Calculations on Ca$_8$PdRh$_2$ in Cm with r2SCAN yield a plasma frequency of 2.58 eV, a rms Fermi velocity of 3.51 ×10⁵ m/s, a resistivity times mean free path of 27.2 ×10⁻¹⁶ Ω m², a lowest plasma frequency of 2.26 eV, a highest plasma frequency of 2.96 eV and a resistivity times mean free path along best axis of 21.7 ×10⁻¹⁶ Ω m². Calculations on NbNi$_2$Zr$_3$ in Fd$\bar{3}$m with r2SCAN yield a bulk modulus of 137 GPa. Calculations on Al$_5$Ni$_3$Pt$_2$ in P4/mmm with PBEsol yield a volume of 12.8 Å³/atom. Calculations on Sr4AsPBr2 in P2/m with r2SCAN+rVV10 yield a rms displacement along one axis at 298 K (Sr) of 0.105 Å, a rms displacement along one axis at 298 K (As) of 0.101 Å, a rms displacement along one axis at 298 K (P) of 0.102 Å and a rms displacement along one axis at 298 K (Br) of 0.134 Å. Calculations on InS$_4$Ta in P2/c with r2SCAN+rVV10 yield a density of 5.51 g/cm³, an energy above competing phases of 80 meV/atom and a cohesive energy of 4.75 eV/atom. Calculations on B$_2$PV$_5$ in I4/mcm with r2SCAN yield a states at the Fermi level per eV per atom of its element (V 3d) of 0.39, a states at the Fermi level per eV per atom of its element (B 2p) of 0.030 and a states at the Fermi level per eV per atom of its element (P 3p) of 0.014. Calculations on the Ni (001)/lithiophosphate-structured Li$_3$PO$_4$ (110) interface with r2SCAN+rVV10 with HSE06 band edges yield an electron barrier of 4.21 eV. With PET-OMat-S (machine-learned potential), we obtain for Cu$_2$GaNi$_2$Zr in Imm2 (+1% equibiaxial strain in (001)) an energy relative to the unstrained cell of 1.434 meV/atom and a mean in-plane stress, positive in tension of 1.645 GPa. With r2SCAN, we obtain for FeNbP$_2$ in Pnma a formation energy of -0.70 eV/atom. Calculations on SrBe3O4 in P-62c with r2SCAN (remark: signs depend on the cell's orientation) yield a second-harmonic coefficient (d11) of 0.79 pm/V. With r2SCAN+rVV10, we obtain for Cmc21 MoP2(010) on I4/mcm Co2B(101) a work of separation of 3.03 J/m², a shortest distance across of 2.02 Å and a contact potential of 0.45 eV. Calculations on Br$_8$H$_2$KOs in P$\bar{1}$ with r2SCAN+rVV10 yield a hole density of states mass of 3.7 m_e, an effective density of valence states at 300 K of 1.8e+20 per cm³ and a distance to the next valence band of its spin of 0.08 eV. Calculations on FeLa$_5$Zn$_2$ in Pbam with r2SCAN yield an electrons per atom (filled shells, La 5d) of 2.5, a band centre from the Fermi level (filled shells, La 5d) of -1.30 eV, an electrons per atom (filled shells, La 4f) of 0.2, a band centre from the Fermi level (filled shells, La 4f) of -0.93 eV, an electrons per atom (filled shells, Fe 3d) of 6.7 and a band centre from the Fermi level (filled shells, Fe 3d) of -2.02 eV. With r2SCAN, we obtain for face-centered cubic Sr a log moment slope with log volume of 0.10 and a hydrostatic bulk modulus of 12.4 GPa. As measured, Sr (Fm-3m) has a bulk modulus of 11.8 GPa (isothermal). With SG4, we obtain for CdCs$_2$Pb in Cmcm a bulk modulus of 11 GPa. With r2SCAN, we obtain for BKNa$_2$O$_3$ in Pmmn a highest polar longitudinal frequency of 1340 cm-1.